Computed values

Task: estimate the r2SCAN result for LuV2Zn4 [I4/mmm].
Answer: unit-cell volume (Z = 2) 216.9 Å³

Q: What does r2SCAN+rVV10 give for CoNb8Si2Te8 [C2, monoclinic]?
A: The unit-cell volume (Z = 2) is 944.3 Å³.

Q: What does HSEsol give for Cu2Al2Si3P4Se4 [P-4]?
A: The unit-cell volume (Z = 1) is 298.4 Å³.

Task: estimate the mBEEF result for CrCo [P4/mmm, tetragonal].
Answer: unit-cell volume 20.59 Å³ and number of formula units Z 1

Task: estimate the SevenNet-0 (machine-learned potential) result for moganite (SiO2) [C2/c].
Answer: unit-cell volume 499.4 Å³ and number of formula units Z 12

Q: What does PBE give for Hf3Pd2Si3 [Cmcm, orthorhombic]?
A: The unit-cell volume (32 atoms) is 532.1 Å³.

Q: What does r2SCAN+rVV10 give for RbCu2IBr2 [P21/m]?
A: The unit-cell volume is 339.6 Å³, the number of formula units Z is 2 and the volume per atom is 28.30 Å³.

Q: What does vdW-DF-C09 give for nickeline (nickel arsenide)?
A: The unit-cell volume (Z = 2) is 56.90 Å³.

Task: estimate the PBEsol result for MgZnSi2P4 [Cm, monoclinic].
Answer: unit-cell volume 316.8 Å³ and number of formula units Z 2

Q: What does PBEsol give for Cd7Se3Te4 [R3m, rhombohedral]?
A: The unit-cell volume (hexagonal axes, Z = 3) is 1330 Å³ and the volume per atom is 31.66 Å³.

Task: estimate the MACE-MPA-0 (machine-learned potential) result for MoSi4C5 [P3m1, trigonal].
Answer: unit-cell volume (10 atoms) 109.5 Å³

Task: estimate the PET-OMat-S (machine-learned potential) result for cubic BaTiO3 [Pm-3m].
Answer: unit-cell volume (5 atoms) 65.62 Å³ and volume per atom 13.12 Å³

Q: What does PBEsol give for SrCeN2 [R-3m, rhombohedral]?
A: The unit-cell volume (hexagonal axes, 12 atoms) is 201.7 Å³.

Q: What does HSEsol give for CdBrCl [P-3m1]?
A: The unit-cell volume is 169.1 Å³, the number of formula units Z is 2 and the volume per atom is 28.18 Å³.

Task: estimate the EAM (force field) result for Fe4CoPd2Ni [I4/mmm, tetragonal].
Answer: unit-cell volume (16 atoms) 199.7 Å³ and volume per atom 12.48 Å³

Task: estimate the PBEsol result for ordered Hg0.5Mg0.5Se [P63mc, hexagonal].
Answer: unit-cell volume 220.6 Å³ and number of atoms in the cell 8

Task: estimate the r2SCAN result for matlockite PbFCl.
Answer: unit-cell volume (Z = 2) 122.3 Å³ and volume per atom 20.38 Å³

Q: What does r2SCAN+rVV10 give for C6HF2N3O6 [C2]?
A: The unit-cell volume is 434.2 Å³ and the number of formula units Z is 2.

Task: estimate the TM result for NbRh [P4/mmm].
Answer: unit-cell volume 31.08 Å³ and number of atoms in the cell 2

Task: estimate the HSEsol+SOC result for Mg4AgAl3 [P4/mmm].
Answer: unit-cell volume 149.3 Å³, number of formula units Z 1 and volume per atom 18.66 Å³

Q: What does r2SCAN give for spinel MgRh2O4?
A: The unit-cell volume (Z = 8) is 624.4 Å³.

Q: What does r2SCAN+rVV10 give for KInTe2 [I4/mcm]?
A: The unit-cell volume (16 atoms) is 542.6 Å³.

Q: What does HSE06 give for MoAu5 [P2/m, monoclinic]?
A: The unit-cell volume (Z = 1) is 106.2 Å³ and the volume per atom is 17.70 Å³.

Task: estimate the r2SCAN result for TaNb9 [P4/mmm].
Answer: unit-cell volume 180.2 Å³ and number of atoms in the cell 10

Q: What does r2SCAN give for Mn4Fe5 [P-3m1]?
A: The unit-cell volume (Z = 1) is 110.5 Å³.

Q: What does r2SCAN give for Ti4InGeC2 [P-6m2]?
A: The unit-cell volume is 113.3 Å³ and the number of formula units Z is 1.

Task: estimate the r2SCAN+rVV10 result for PtWO4 [Cmm2, orthorhombic].
Answer: unit-cell volume 166.9 Å³ and number of atoms in the cell 12

Q: What does PET-OMAD-S (machine-learned potential) give for SnGeSi [C2/m, monoclinic]?
A: The unit-cell volume is 304.0 Å³, the number of atoms in the cell is 12 and the volume per atom is 25.33 Å³.

Q: What does HSE06 give for Y2PdZnO6 [R-3, rhombohedral]?
A: The unit-cell volume (hexagonal axes) is 352.8 Å³ and the number of formula units Z is 3.

Task: estimate the PBE+D3(BJ) result for W3TiS7Se [P3m1, trigonal].
Answer: unit-cell volume 214.0 Å³ and number of formula units Z 1

Task: estimate the rev-vdW-DF2 result for AgBiTeCl2 [Cmcm].
Answer: unit-cell volume 561.3 Å³ and number of atoms in the cell 20

Task: estimate the PBEsol result for MgCdTe2 [R3m].
Answer: unit-cell volume (hexagonal axes) 405.6 Å³ and number of atoms in the cell 12